Computed values

With r2SCAN+rVV10, we obtain for hexagonal InGaTeSe (space group P6_3mc, No. 186) a unit cell volume of 238.2 Å³, a number of atoms in the cell of 8 and a volume per atom of 29.78 Å³.
With HSE, we obtain for orthorhombic SrMn2Ge2 (space group Fmmm, No. 69) a unit-cell volume (20 atoms) of 432.1 Å³ and a volume per atom of 21.61 Å³.
With GGA-PBEsol, we obtain for 6H-SiC (space group P6_3mc, No. 186) a conventional cell volume (Z = 6) of 124.0 Å³ and a volume per atom of 10.33 Å³.
With HSE, we obtain for Mg3Sc2Os (space group P4/mmm) a cell volume V (6 atoms) of 127.8 Å³.
With r²SCAN, we obtain for Ra2YSbO6 (space group Fm-3m) a cell volume of 618.8 Å³ and a number of atoms in the cell of 40.
Calculations on monoclinic Cd2Ge2PSbAs2 (space group C2, No. 5) with SevenNet-l3i5 (machine-learned potential) yield a volume of the conventional unit cell (16 atoms) of 432.6 Å³.
Calculations on monoclinic ordered K0.5Li0.5F (space group C2/m, No. 12) with PBEsol+D3(BJ) yield a cell volume V (24 atoms) of 326.6 Å³ and a volume per atom of 13.61 Å³.
Calculations on rhombohedral Th2BCl2 (space group R-3m, No. 166) with r2SCAN+rVV10 yield a volume of the conventional unit cell (hexagonal axes) of 387.1 Å³, a number of atoms in the cell of 15 and a volume per atom of 25.81 Å³.
With r2SCANh, we obtain for monoclinic Lu7YTa8O32 (space group C2, No. 5) a cell volume (96 atoms) of 1141 Å³ and a volume per atom of 11.89 Å³.
With PET-OMAD-S+D3(BJ) (machine-learned potential), we obtain for hexagonal ordered W0.5Mo0.5S2 (space group P-6m2, No. 187) a unit cell volume (6 atoms) of 98.37 Å³ and a volume per atom of 16.39 Å³.
With r²SCAN, we obtain for monoclinic GeTaN3 (space group C2/m, No. 12) a unit-cell volume of 231.4 Å³ and a number of atoms in the cell of 20.
With PET-OMAD-S+D3(BJ) (machine-learned potential), we obtain for NaHSe (space group P4/nmm) a unit cell volume of 113.3 Å³ and a number of atoms in the cell of 6.
Calculations on monoclinic BaLa2MnO6 (space group P2_1, No. 4) with r2SCAN+U yield a cell volume V (40 atoms) of 594.8 Å³.
With MACE-MPA-0 (machine-learned potential), we obtain for AuCoS2 (space group C2/c) a unit cell volume of 271.8 Å³ and a number of formula units Z of 4.
Calculations on tetragonal PbCdZn2Se4 (space group I-4, No. 82) with HSE yield a volume of the unit cell of 450.3 Å³, a number of atoms in the cell of 16 and a volume per atom of 28.14 Å³.
Calculations on cubic CuBr (space group Fm-3m, No. 225) with r²SCAN yield a cell volume V of 153.4 Å³, a number of atoms in the cell of 8 and a volume per atom of 19.18 Å³.